1. orthorhombic Ag<sub>2</sub>RhSc<sub>3</sub> [Cmmm]: r2SCAN convex hull distance ΔE<sub>hull</sub> 16 meV atom⁻¹, cohesive energy E<sub>c</sub> 4.40 eV/atom, DOS at the Fermi level 0.66 per eV per atom, bare Sommerfeld coefficient 9.30 mJ/(mol K²), density 6.69 g/cm³
2. trigonal CoFe<sub>3</sub>Si<sub>4</sub> [P3]: PBEsol, harmonic ratio of upper to lower edge frequency of the lowest phonon band gap (PBEsol, 1 if no gap) 1.02, ZPE (PBEsol) 55.7 meV atom⁻¹, PBEsol vibrational entropy S<sub>vib</sub> at 298 K 155.2 J/(mol K)
3. Sr6PtBi2 [P-62m]: r2SCAN+rVV10 convex hull distance ΔE<sub>hull</sub> 80 meV atom⁻¹, cohesive energy E<sub>c</sub> 3.35 eV/atom, DOS at the Fermi level 0.34 per eV per atom, bare Sommerfeld coefficient 7.29 mJ/(mol K²), density 5.85 g/cm³, ΔH<sub>f</sub> (incl. SOC) -0.783 eV/atom
4. monoclinic UNi<sub>2</sub>Tl<sub>2</sub>S<sub>4</sub> [C2/m]: r2SCAN convex hull distance ΔE<sub>hull</sub> 29 meV atom⁻¹, cohesive energy E<sub>c</sub> 4.31 eV/atom, DOS at the Fermi level 0.45 per eV per atom, bare Sommerfeld coefficient 9.54 mJ/(mol K²), density 7.45 g/cm³, ΔH<sub>f</sub> (incl. SOC) -0.864 eV/atom